Simulation summary

According to r2SCAN meta-GGA, Fe6NiGaN2 (Fm-3m) has a n(Ga 4p) per atom summed over filled states of 2.7, an occupied Ga 4p band center relative to the Fermi level of -3.82 eV, a n(N 2p) per atom summed over filled states of 4.3 and an occupied N 2p band center relative to the Fermi level of -6.98 eV.
According to r2SCAN+U+rVV10, kambaldaite (NaNi4(CO3)3(OH)3·3H2O) has a n(Ni 3d) per atom summed over filled states of 8.2, an occupied Ni 3d band center relative to the valence band maximum of -2.43 eV, a n(H 1s) per atom summed over filled states of 0.3, an occupied H 1s band center relative to the valence band maximum of -7.26 eV, a n(C 2p) per atom summed over filled states of 1.4 and an occupied C 2p band center relative to the valence band maximum of -6.65 eV.